According to DFT-r2SCAN, ZrTiPt2Si2 (Pmn21) has a conventional cell volume of 187.2 Å³ and a number of formula units Z of 2.
At the DFT-PBEsol level, Hf2Ti2Cr3N7 (R3m) shows a conventional cell volume (hexagonal axes) of 399.5 Å³, a number of formula units Z of 3 and a volume per atom of 9.512 Å³.
According to DFT-PBE, CaSn2CdO4 (Pm) has a conventional cell volume (Z = 1) of 157.3 Å³.
According to DFT-r2SCAN, PbSnSSe (P2_1/m) has a conventional cell volume (Z = 2) of 219.8 Å³.
According to MACE-MPA-0 (machine-learned potential), CaSiO3 (Cmcm) has a conventional cell volume (20 atoms) of 193.6 Å³.
At the DFT-r2SCAN level, CrMn2AlB4 (Pmmm) shows a conventional cell volume (Z = 1) of 66.29 Å³ and a volume per atom of 8.286 Å³.
At the PET-OMAD-S+D3(BJ) (machine-learned potential) level, Li2HfCl6 (P-31m) shows a conventional cell volume (9 atoms) of 186.6 Å³ and a volume per atom of 20.73 Å³.
At the DFT-r2SCAN level, Hf4PdAl (I422) shows a conventional cell volume (12 atoms) of 237.5 Å³.
According to DFT-HSE06, CuMn15Se15At (Cm) has a conventional cell volume (64 atoms) of 1671 Å³ and a volume per atom of 26.11 Å³.
According to MACE-MPA-0 (machine-learned potential), Ba3SrSn2O8 (Amm2) has a conventional cell volume of 465.3 Å³ and a number of atoms in the cell of 28.
According to optB88-vdW, Lu3InC (Pm-3m) has a conventional cell volume (Z = 1) of 107.5 Å³ and a volume per atom of 21.50 Å³.
At the PW91 level, bcc Na shows a conventional cell volume (2 atoms) of 72.97 Å³.